Computed values

| compound | space group | theory | Fermi-level DOS projected onto Y 4d orbitals (per eV per Y atom) | Fermi-level DOS projected onto Fe 3d orbitals (per eV per Fe atom) | Fermi-level DOS projected onto Ni 3d orbitals (per eV per Ni atom) |
|---|---|---|---|---|---|
| YFe2Ni | R-3m, no. 166 | r²SCAN | 0.43 | 0.74 | 0.47 |